Computed values

When potassium blue bronze (K₃Mo₁₀O₃₀) is calculated with r2SCAN, the unit cell volume (86 atoms) is 1221 Å³.
When trigonal Sn₂SbAuTe₅ (space group P3m1) is calculated with rev-vdW-DF2, the unit cell volume (9 atoms) is 269.3 Å³.
When orthorhombic La₂Ni₃Zn (space group Fmmm) is calculated with r2SCAN, the unit cell volume (Z = 8) is 959.0 Å³ and the volume per atom is 19.98 Å³.
When monoclinic ordered Ga₂Se₀.₅S₀.₅Te₂ (space group Cm) is calculated with PBEsol, the unit cell volume is 568.5 Å³ and the number of atoms in the cell is 20.
We ran HSEsol on tetragonal PbMg₈Hg₈Zn₁₅Se₃₂ (space group P-4) and found that its unit cell volume is 1601 Å³ and its number of formula units Z is 1.
When monoclinic PdS₂O₇ (space group P2₁/c) is calculated with r2SCAN, the unit cell volume is 532.0 Å³ and the number of atoms in the cell is 40.
We ran AM05+SOC on trigonal YSn₂N₃ (space group P-3m1) and found that its unit cell volume is 84.76 Å³ and its number of atoms in the cell is 6.
We ran PBEsol on tetragonal MgCdS₂ (space group P-4m2) and found that its unit cell volume is 188.8 Å³, its number of formula units Z is 2 and its volume per atom is 23.60 Å³.
When rhombohedral CdAl₂O(BO₃)₂ (space group R32) is calculated with r2SCAN, the unit cell volume (hexagonal axes) is 459.4 Å³ and the number of formula units Z is 3.
We ran SCAN on tetragonal Hf₂TaCN₂ (space group I4/mmm) and found that its unit cell volume is 135.4 Å³ and its number of formula units Z is 2.
We ran HSE06 on ScInO3 (space group R-3) and found that its unit cell volume (hexagonal axes) is 364.5 Å³, its number of formula units Z is 6 and its volume per atom is 12.15 Å³.
We ran LDA on trigonal InSiTe₃ (space group P-31m) and found that its unit cell volume is 298.4 Å³, its number of formula units Z is 2 and its volume per atom is 29.84 Å³.
We ran PET-MAD-S 1.6 (machine-learned potential) on HgZnO2 (space group C222) and found that its unit cell volume is 344.3 Å³, its number of atoms in the cell is 24 and its volume per atom is 14.35 Å³.
When orthorhombic TaC (space group Cmcm) is calculated with r2SCAN, the unit cell volume is 98.25 Å³, the number of formula units Z is 4 and the volume per atom is 12.28 Å³.
When hexagonal SrGe₂ (space group P6/mmm) is calculated with r²SCAN+D3(BJ)-ATM, the unit cell volume (3 atoms) is 75.65 Å³ and the volume per atom is 25.22 Å³.
When cubic CrPb₄ (space group Im-3m) is calculated with GAM (remark: not the ground state), the unit cell volume is 347.1 Å³, the number of atoms in the cell is 10 and the volume per atom is 34.71 Å³.
When B2 NiAl (space group Pm-3m) is calculated with r2SCAN, the unit cell volume (Z = 1) is 23.44 Å³.
We ran LDA on hexagonal NbN (space group P6₃mc) and found that its unit cell volume (4 atoms) is 50.02 Å³ and its volume per atom is 12.50 Å³.
When tetragonal ZrSiS (space group P4/nmm) is calculated with PET-OMat-S (machine-learned potential), the unit cell volume (Z = 2) is 102.8 Å³.
We ran Stillinger-Weber (force field) on cubic Zn₄Te₃Se (space group P-43m) and found that its unit cell volume is 215.1 Å³ and its number of formula units Z is 1.
We ran optB86b-vdW on rhombohedral V₂Pd₂C (space group R-3m) and found that its unit cell volume (hexagonal axes) is 185.0 Å³, its number of atoms in the cell is 15 and its volume per atom is 12.33 Å³.
We ran r2SCAN on CsCl-type RhIn (space group Pm-3m) and found that its unit cell volume is 32.90 Å³ and its number of formula units Z is 1.
When rhombohedral Cs₃KBeBi₂ (space group R3m) is calculated with PET-OMat-S (machine-learned potential), the unit cell volume (hexagonal axes, Z = 3) is 1087 Å³.
We ran PBE on monoclinic ordered BiBr₀.₅Cl₂.₅ (space group P2₁/m) and found that its unit cell volume (16 atoms) is 672.8 Å³ and its volume per atom is 42.05 Å³.